First-principles data

According to HSE06, W at the Zr position (WZr) in non-crystalline O0.6667Zr0.1667Si0.1667 (mean value for the sites sampled) (remark: this method failed its lab check; a learned potential made the glass) has an effective Hubbard correlation energy U of the defect in the +1 charge state of 0.96 eV and an effective Hubbard correlation energy U of the defect in the 0 charge state of 0.91 eV.
According to r²SCAN+rVV10, CoInTiS3 (P21/m) has a distance to the convex hull of 87 meV atom⁻¹, a cohesive energy of 4.58 eV per atom and a crystal density of 4.45 g/cm^3.